r²SCAN run on monoclinic Y3Ga3Al (space group C2/m, monoclinic) finished: shear elastic modulus = 53.9 GPa, elastic modulus (E) = 131 GPa, lateral contraction ratio ν = 0.21, ρ_calc = 5.34 g/cm³, bulk modulus = 76.4 GPa, universal anisotropy = 0.21
r²SCAN+U run on rhombohedral CoSi(BO3)2 (space group R-3, rhombohedral) finished: shear elastic modulus = 111 GPa, elastic modulus (E) = 280 GPa, lateral contraction ratio ν = 0.26, ρ_calc = 4.12 g/cm³, bulk modulus = 188 GPa, universal anisotropy = 1.2
r²SCAN run on Mn3O2Se (space group C2/c) finished: shear elastic modulus = 22 GPa, elastic modulus (E) = 60 GPa
r²SCAN run on cubic Zr26PtP27 (space group Fm-3m, cubic) finished: shear elastic modulus = 78 GPa, elastic modulus (E) = 199 GPa